{"formula": "AuAgCe", "sg": "P-6m2", "xc": "r2SCAN", "unsigned on-site spin magnetic moment (Ce, w/ SOC) [μB]": 1.11, "total spin magnetic moment with spin-orbit coupling [μB per formula unit]": 1.33}
{"formula": "In6La5Sr", "sg": "Immm", "xc": "r2SCAN", "plasma energy [eV]": 3.03, "rms band velocity at the Fermi level [×10⁵ m/s]": 4.43, "product of resistivity and mean free path [×10⁻¹⁶ Ω m²]": 27.0, "minimum plasma energy ħω_p [eV]": 2.91, "largest principal plasma frequency [eV]": 3.12, "resistivity–mean free path product along the best axis [×10⁻¹⁶ Ω m²]": 25.0}
{"formula": "IrRhHf2As2", "sg": "Pm", "case": "N_As, site 1b, x/a = 0.12, y/b = 0.5, z/c = 0.88", "xc": "r²SCAN with HSE06 band edges", "E(0/-) - E_VBM [eV]": 0.21, "E_CBM - E(0/-) [eV]": 0.35}
{"formula": "I4/mmm Th2N2Te(101) on Amm2 La4O4Se3(100)", "xc": "r²SCAN+rVV10 with HSE06 band edges", "valence band step from La4O4Se3 to Th2N2Te [eV]": 1.21, "conduction band step from La4O4Se3 to Th2N2Te [eV]": 1.03}